When K2P3 in Fddd is calculated with r2SCAN+rVV10 shifted to the HSE06 gap, the calculated absorption onset relative to the band gap is 0.27 eV, the direct absorption onset at α = 10 μm⁻¹ is 1.99 eV and the photovoltaic efficiency limit of a 0.5 μm film from direct optical transitions is 21.3 %. We ran r2SCAN+rVV10 shifted to the HSE06 gap on RhBi2S4Cl in C2/m and found that its calculated absorption onset relative to the band gap is 0.30 eV, its direct absorption onset at α = 10 μm⁻¹ is 2.11 eV, its α_direct at λ = 589 nm is 9.6 per μm and its photovoltaic efficiency limit of a 0.5 μm film from direct optical transitions is 22.1 %. When C5H4CuN3O in Pnma is calculated with r2SCAN+rVV10 shifted to the HSE06 gap, the calculated absorption onset relative to the band gap is 0.05 eV, the direct absorption onset at α = 10 μm⁻¹ is 2.33 eV, the α_direct at λ = 589 nm is 0.00 per μm and the photovoltaic efficiency limit of a 0.5 μm film from direct optical transitions is 17.8 %. We ran r2SCAN+rVV10 shifted to the HSE06 gap on CsHfSe2F in P21/m and found that its calculated absorption onset relative to the band gap is 0.27 eV, its direct absorption onset at α = 10 μm⁻¹ is 2.59 eV, its α_direct at λ = 589 nm is 0.00 per μm and its photovoltaic efficiency limit of a 0.5 μm film from direct optical transitions is 11.8 %. We ran r2SCAN+rVV10 shifted to the HSE06 gap on C12H10BrCuN6 in P-1 and found that its calculated absorption onset relative to the band gap is 0.08 eV, its direct absorption onset at α = 10 μm⁻¹ is 2.78 eV, its α_direct at λ = 589 nm is 0.00 per μm and its photovoltaic efficiency limit of a 0.5 μm film from direct optical transitions is 12.0 %. When Sn3NiCu2S8 in R-3m is calculated with r2SCAN shifted to the HSE06 gap, the calculated absorption onset relative to the band gap is 0.23 eV, the direct absorption onset at α = 10 μm⁻¹ is 2.19 eV, the α_direct at λ = 589 nm is 8.1 per μm and the photovoltaic efficiency limit of a 0.5 μm film from direct optical transitions is 25.6 %. When CuKCl4 in P2_1/c is calculated with r2SCAN+rVV10 shifted to the HSE06 gap, the calculated absorption onset relative to the band gap is 0.07 eV, the direct absorption onset at α = 10 μm⁻¹ is 2.12 eV, the α_direct at λ = 589 nm is 8.1 per μm and the photovoltaic efficiency limit of a 0.5 μm film from direct optical transitions is 21.9 %. When Bi2Te3 in R-3c is calculated with r2SCAN shifted to the HSE06 gap + SOC, the calculated absorption onset relative to the band gap is 0.09 eV, the direct absorption onset at α = 10 μm⁻¹ is 1.03 eV, the α_direct at λ = 589 nm is 77 per μm and the photovoltaic efficiency limit of a 0.5 μm film from direct optical transitions is 11.4 %. When VSrNaS4 in P2_1/m is calculated with r2SCAN shifted to the HSE06 gap, the calculated absorption onset relative to the band gap is 0.38 eV, the direct absorption onset at α = 10 μm⁻¹ is 2.61 eV, the α_direct at λ = 589 nm is 0.00 per μm and the photovoltaic efficiency limit of a 0.5 μm film from direct optical transitions is 10.9 %. We ran r2SCAN+rVV10 shifted to the HSE06 gap on Pt(HF2)F4 in C2/m and found that its calculated absorption onset relative to the band gap is 0.01 eV, its direct absorption onset at α = 10 μm⁻¹ is 2.21 eV, its α_direct at λ = 589 nm is 1.2 per μm and its photovoltaic efficiency limit of a 0.5 μm film from direct optical transitions is 15.6 %. When BaSb2Se4 in P2_1/c is calculated with r2SCAN+rVV10 shifted to the HSE06 gap, the calculated absorption onset relative to the band gap is 0.26 eV, the direct absorption onset at α = 10 μm⁻¹ is 2.19 eV, the α_direct at λ = 589 nm is 5.0 per μm and the photovoltaic efficiency limit of a 0.5 μm film from direct optical transitions is 20.9 %. When NpBa2Tl3S6 in C2/m is calculated with r2SCAN+rVV10 shifted to the HSE06 gap, the calculated absorption onset relative to the band gap is 0.11 eV, the direct absorption onset at α = 10 μm⁻¹ is 2.33 eV, the α_direct at λ = 589 nm is 3.8 per μm and the photovoltaic efficiency limit of a 0.5 μm film from direct optical transitions is 27.3 %. We ran r2SCAN+rVV10 shifted to the HSE06 gap on Ga2CaTe4 in I-4 and found that its calculated absorption onset relative to the band gap is 0.28 eV, its direct absorption onset at α = 10 μm⁻¹ is 2.84 eV, its α_direct at λ = 589 nm is 0.00 per μm and its photovoltaic efficiency limit of a 0.5 μm film from direct optical transitions is 10.1 %. When TlPbSeI in R3m is calculated with r2SCAN shifted to the HSE06 gap + SOC, the calculated absorption onset relative to the band gap is 0.36 eV, the direct absorption onset at α = 10 μm⁻¹ is 1.96 eV, the α_direct at λ = 589 nm is 14 per μm and the photovoltaic efficiency limit of a 0.5 μm film from direct optical transitions is 21.8 %. When Ba2LiAs2 in C2/m is calculated with r2SCAN+rVV10 shifted to the HSE06 gap, the calculated absorption onset relative to the band gap is 0.29 eV, the direct absorption onset at α = 10 μm⁻¹ is 1.80 eV, the α_direct at λ = 589 nm is 19 per μm and the photovoltaic efficiency limit of a 0.5 μm film from direct optical transitions is 25.0 %. When caesium bismuth bromide in P-3m1 is calculated with r2SCAN shifted to the HSE06 gap + SOC, the calculated absorption onset relative to the band gap is 0.16 eV, the direct absorption onset at α = 10 μm⁻¹ is 2.62 eV, the α_direct at λ = 589 nm is 0.00 per μm and the photovoltaic efficiency limit of a 0.5 μm film from direct optical transitions is 12.9 %. When Ca2GeSe4 in P2_1 is calculated with r2SCAN+rVV10 shifted to the HSE06 gap, the calculated absorption onset relative to the band gap is 0.34 eV, the direct absorption onset at α = 10 μm⁻¹ is 3.08 eV, the α_direct at λ = 589 nm is 0.00 per μm and the photovoltaic efficiency limit of a 0.5 μm film from direct optical transitions is 8.2 %. When Ag2MgSnTe4 in I-42m is calculated with r2SCAN+rVV10 shifted to the HSE06 gap, the calculated absorption onset relative to the band gap is 0.04 eV, the direct absorption onset at α = 10 μm⁻¹ is 1.60 eV, the α_direct at λ = 589 nm is 19 per μm and the photovoltaic efficiency limit of a 0.5 μm film from direct optical transitions is 25.9 %. When LiPdGeO4 in Imma is calculated with r2SCAN shifted to the HSE06 gap, the calculated absorption onset relative to the band gap is 0.34 eV, the direct absorption onset at α = 10 μm⁻¹ is 2.50 eV, the α_direct at λ = 589 nm is 0.00 per μm and the photovoltaic efficiency limit of a 0.5 μm film from direct optical transitions is 13.7 %. When MgCsSb in P4/nmm is calculated with r2SCAN+rVV10 shifted to the HSE06 gap, the calculated absorption onset relative to the band gap is 0.64 eV, the direct absorption onset at α = 10 μm⁻¹ is 2.66 eV, the α_direct at λ = 589 nm is 1.6 per μm and the photovoltaic efficiency limit of a 0.5 μm film from direct optical transitions is 17.2 %. We ran r2SCAN shifted to the HSE06 gap + SOC on TaTl5S4Cl2 in Amm2 and found that its calculated absorption onset relative to the band gap is 0.56 eV, its direct absorption onset at α = 10 μm⁻¹ is 3.08 eV, its α_direct at λ = 589 nm is 0.00 per μm and its photovoltaic efficiency limit of a 0.5 μm film from direct optical transitions is 8.8 %. When silver antimony disulfide in Pnma is calculated with r2SCAN shifted to the HSE06 gap, the calculated absorption onset relative to the band gap is 0.16 eV, the direct absorption onset at α = 10 μm⁻¹ is 2.63 eV, the α_direct at λ = 589 nm is 0.70 per μm and the photovoltaic efficiency limit of a 0.5 μm film from direct optical transitions is 19.4 %. When PaY2Tl2Se6 in C2/m is calculated with r2SCAN+rVV10 shifted to the HSE06 gap, the calculated absorption onset relative to the band gap is 0.06 eV, the direct absorption onset at α = 10 μm⁻¹ is 4.27 eV, the α_direct at λ = 589 nm is 0.00 per μm and the photovoltaic efficiency limit of a 0.5 μm film from direct optical transitions is 12.9 %. We ran r2SCAN shifted to the HSE06 gap on ZnKP in P6_3/mmc and found that its calculated absorption onset relative to the band gap is 0.05 eV, its direct absorption onset at α = 10 μm⁻¹ is 2.78 eV, its α_direct at λ = 589 nm is 2.7 per μm and its photovoltaic efficiency limit of a 0.5 μm film from direct optical transitions is 26.3 %.